DFT results

formula; space group; functional; spectral extent of optical hyperbolicity [eV]; mean imaginary part of the interband dielectric function from 800 to 2500 nm
MgPtSi; Pnma; r2SCAN; 0.00; 39